Calculated properties

[r²SCAN with HSE06 band edges] Hf₃O₃N₂ (Cmcm, orthorhombic), interstitial Hf (Hfᵢ), at the chemical potential limit most favorable to the defect (remark: further charges may be stable): formation energy with Fermi level at valence band top (charge +4) = -7.40 eV, formation energy with Fermi level at valence band top (charge +3) = -4.66 eV, formation energy with Fermi level at valence band top (charge +2) = -1.73 eV, formation energy with Fermi level at valence band top (charge +1) = 1.34 eV, formation energy with Fermi level at valence band top (charge 0) = 4.68 eV
[r²SCAN+rVV10] OsK₂Br₄Cl₂ (C2/m, monoclinic): sizes of spin moments (with spin-orbit coupling, Os) = 1.08 μB
[DFT-r2SCAN] Mn6CoRu (Cmmm): net magnetic moment = 1.11 μB/atom
[DFT-r2SCAN] CuAl2-type FeGe₂: nearest neighbours (Fe–Fe) = 2.46 Å, nearest neighbours (Fe–Ge) = 2.55 Å
[optB88-vdW] Ca₂SrSe₃ (P3̄m1, trigonal): mean electron effective mass = 0.38 m_e
[MACE-MPA-0 (machine-learned potential)] AlHfSe (P4/nmm, tetragonal): elastic constant C44 = 63.19 GPa, Poisson's ratio (Hill average) = 0.281
[DFT-r2SCAN] C15 Mg₂La, (1 1 1)-oriented surface, half a layer of La termination above Mg: work function = 3.09 eV
[DFT-r2SCAN] In₅AuS₈ (F4̄3m, cubic): shear modulus = 22.2 GPa, Young's modulus = 60.9 GPa, Poisson ratio = 0.37, density = 5.33 g/cm³, hydrostatic bulk modulus = 76.6 GPa, universal anisotropy index = 1.4
[DFT-r2SCAN] Ga₄Ag₈Ca (I4/mmm, tetragonal): nearest neighbours (Ga–Ga) = 2.65 Å, nearest neighbours (Ag–Ga) = 2.70 Å, nearest neighbours (Ag–Ag) = 2.83 Å, nearest neighbours (Ca–Ag) = 3.26 Å
[r²SCAN+rVV10] SiO₇N₂ (Fmmm, orthorhombic): net magnetic moment = 0.00 μB/atom
[r²SCAN+rVV10] Ba2AuZrTe5 (Cmc21): nearest neighbours (Au–Te) = 2.72 Å, nearest neighbours (Zr–Te) = 2.93 Å, nearest neighbours (Ba–Te) = 3.39 Å
[DFT-r2SCAN] Cs₂RbTa₃O₁₂B₂ (Amm2, orthorhombic), (0 1 0)-oriented surface: surface energy = 0.89 J/m2
[r²SCAN with HSE06 band edges] normal spinel Mg2TiO4 (Fd-3m), Nb on Ti's site: zero phonon line (hole capture at charge 0) = 4.91 eV, relaxation energy (hole capture at charge 0) = 1.22 eV, mean phonon energy (hole capture at charge 0) = 88 meV, lower bound on the Huang Rhys factor (hole capture at charge 0) = 13.8, emission peak if radiative (hole capture at charge 0) = 3.68 eV
[r²SCAN+rVV10] β-CuI (P6₃mc, hexagonal): elastic constant (C11) = 68.3 GPa, elastic constant (C12) = 38.9 GPa, elastic constant (C13) = 31.4 GPa, elastic constant (C33) = 85.4 GPa, elastic constant (C44) = 12.7 GPa
[r²SCAN+rVV10] C26H28N4O10 (P-1): nearest neighbours (H–O) = 1.02 Å, nearest neighbours (C–H) = 1.08 Å, nearest neighbours (C–O) = 1.22 Å, nearest neighbours (C–N) = 1.33 Å, nearest neighbours (C–C) = 1.38 Å
[DFT-r2SCAN] VGa (Cmcm): theoretical band gap = 0.00 eV; vs observed: VGa (phase not stated): band gap 0 eV (a metal, no gap)
[rVV10] Zr₃S₂Se₄ (P3̄m1, trigonal), under biaxial strain of +1% in the (0001) plane: energy relative to the unstrained cell = 1.972 meV/atom, mean in-plane stress, positive in tension = 1.288 GPa
[r²SCAN+rVV10] NbCu₂Se₄ (P4̄2m, tetragonal): field gradient Vzz (Cu) = 1.21 ×10²¹ V/m², field gradient's asymmetry (Cu) = 0.05, quadrupole coupling size (Cu) = 6.45 MHz, highest NQR line (Cu) = 3.23 MHz, field gradient Vzz (Nb) = 6.14 ×10²¹ V/m², field gradient's asymmetry (Nb) = 0.00
[HSE06 + SOC] RuNiZr₂Sb₂ (I4̄2d, tetragonal): undoped conductivity over relaxation time (600 K) = 0.0016 ×10¹⁸ per Ω m s, undoped conductivity over relaxation time (900 K) = 0.052 ×10¹⁸ per Ω m s
[DFT-r2SCAN] HfZr2Si2 (P4/mbm), (201) surface: surface energy = 2.03 J/m2
[DFT-r2SCAN] V4Au2CN (P-3m1): colour CIELAB (L*) = 83, colour CIELAB (a*) = -3, colour CIELAB (b*) = 7, colour CIELAB (C*) = 7
[r²SCAN+rVV10] W2MoTe4S2 (P3m1): absorption of a small sphere in water (400 to 700 nm) = 6.6 μm²/μm³, absorption of a small sphere in water (700 to 1350 nm) = 0.75 μm²/μm³
[DFT-r2SCAN] Mg8PdCu2 (Immm): states at the Fermi level per eV per atom of its element (Pd 4d) = 0.11, states at the Fermi level per eV per atom of its element (Cu 3d) = 0.045
[HSE06 + SOC] AuBS2 (C2/c), electrons: highest power factor over relaxation time (300 K) = 18 ×10¹⁰ W/(m K² s), highest power factor over relaxation time (600 K) = 38 ×10¹⁰ W/(m K² s), highest power factor over relaxation time (900 K) = 55 ×10¹⁰ W/(m K² s)
[r²SCAN+rVV10] Hf2SbSe6 (C2/m): permittivity at 633 nm (ε1) = 8.0, permittivity at 633 nm (ε2) = 8.6
[DFT-r2SCAN] SnTiAu₂ (P4/mmm, tetragonal): colour CIELAB (L*) = 78, colour CIELAB (a*) = -1, colour CIELAB (b*) = 1, colour CIELAB (C*) = 2
[PET-MAD-S 1.6 (machine-learned potential)] ZrRb₂I₆ (Fm3̄m, cubic): lowest optical phonon at the zone centre (negative if imaginary) = -37.98 cm⁻¹
[DFT-r2SCAN] NiPu (Cmcm, orthorhombic): sizes of spin moments (with spin-orbit coupling, Pu) = 4.56 μB, sizes of spin moments (with spin-orbit coupling, Ni) = 0.14 μB, net spin moment (with spin-orbit coupling) = 5.25 μB per formula unit
[DFT-PBEsol] L12 Ni₃Ge: volume = 10.9 Å³/atom
[r²SCAN+rVV10] TaS₂(0001) [P6₃/mmc]/InBi(001) [P4/nmm] junction, lattice match 2: work of separation = 0.424 J/m², shortest distance across = 2.99 Å, contact potential = 1.66 eV
[DFT-r2SCAN] BaPdPtGe2 (I-4m2): states at the Fermi level = 0.53 per eV per atom
[DFT-r2SCAN] CaRh2P2 (I4/mmm), (001) surface, ending in half a plane of Ca over P: work function = 2.52 eV